Computed values

CuGa$_4$La (Cmcm); DFT (r2SCAN); 450 nm reflectance: 63 %; 550 nm reflectance: 67 %; 633 nm reflectance: 68 %; 650 nm reflectance: 68 %
Bi$_4$In$_3$LiZn (P-42m); r2SCAN+rVV10; mass per unit volume: 7.08 g/cc; E$_{compound}$ − E$_{competing}$ phases: 28 meV atom⁻¹; atomisation energy per atom: 2.48 eV per atom; total DOS at the Fermi energy: 0.03 per eV per atom
BaN$_4$O$_4$Si$_4$Sr (P1); r2SCAN shifted to the HSE06 gap; index of refraction at 589 nm along a principal axis tilted 26° from a: 1.81; index of refraction at 39° to the b-axis for a wavelength of 589 nm: 1.84; principal refractive index at 589 nm (axis inclined 45° to c): 1.84
BaCaAg2As2 (P-3m1), at 300 K; r2SCAN+rVV10; lattice contribution to the thermal conductivity parallel to a: 2.2 W m-1 K-1; b-direction phonon thermal conductivity k$_{ph}$: 2.2 W m-1 K-1; κ$_L$,c: 1.4 W m-1 K-1